Formula & Space group & Case & Method & Remark & Result \\
\hline
monoclinic Ca2ScTaN4 & P2/m & - & r2SCAN meta-GGA & - & bulk modulus divided by modulus of rigidity 1.31; speed of longitudinal sound waves 7.81 km s⁻¹; shear wave velocity 4.81 km s⁻¹; average acoustic velocity 5.30 km s⁻¹; Debye temperature θD 681 K; amorphous limit of the lattice thermal conductivity 1.8 W/m·K \\
β-Ca3N2 & - & at 300 K & r2SCAN meta-GGA & - & lattice thermal conductivity (κl) along [100] 7.0 W/m·K; lattice thermal conductivity along the b axis 7.0 W/m·K; κL along c 8.2 W/m·K \\
monoclinic Rh2Pt8Zn & C2/m & - & r2SCAN meta-GGA & - & first-neighbor distance r(Pt–Pt) 2.71 Å; Pt–Zn nearest-neighbor distance 2.72 Å; Rh–Pt nearest-neighbor distance 2.72 Å \\
Ti5AuGa2 & I4/mcm & - & r2SCAN meta-GGA & - & Ti 3d contribution to N(EF) in states per eV per Ti atom 0.81; Au 5d contribution to N(EF) in states per eV per Au atom 0.084; Ga 4s contribution to N(EF) in states per eV per Ga atom 0.010; Ga 4p contribution to N(EF) in states per eV per Ga atom 0.15 \\
tetragonal CrRuGa & I4mm & - & r2SCAN meta-GGA & - & Ga 4p electron count per atom (filled states) 2.2; barycentre of the filled part of the Ga 4p band referenced to the Fermi energy -3.86 eV \\
cubic Co7NiSi16 & Fm-3m & - & r2SCAN meta-GGA & - & net magnetic moment μ 0.0 μB/atom \\
amorphous 78.6Al2O3-21.4TiO2 (mol%) & - & - & r2SCAN with HSE06's shift & a learned potential made the glass & calculated E_Tauc 4.307 eV; real part of the refractive index at 633 nm 1.775 \\
rhombohedral Ba3Ir2O9 & R-3c & at 300 K & r2SCAN meta-GGA & - & 100 × F_cubic/F_harmonic at classical thermal displacements 17; four-phonon scattering as a percentage of all scattering of heat-carrying phonons 11; percentage of κ_lat carried by phonon coherences 11 \\
triclinic GaBrCl2 & P1 & - & PET-OMAD-S+D3(BJ) (machine-learned potential) & - & lowest optical phonon frequency at Γ (imaginary shown as negative) 75.17 1/cm \\
tetragonal Cu2GaBSe4 & I-4 & - & HSE06 with spin-orbit coupling where it matters, averaged at 300 K, over all directions & - & average effective mass of holes with the HSE06 hybrid functional 0.69 m₀ \\
orthorhombic Ca6AgZn2 & Immm & - & r2SCAN meta-GGA & - & product of resistivity and electron mean free path along the least favourable axis 32.9 ×10⁻¹⁶ Ω m²; spin polarisation of the current 6 % \\
tetragonal Tl2CdZnF6 & P4/mmm & - & HSE06 hybrid DFT & - & cell volume per atom 16 Å3/atom \\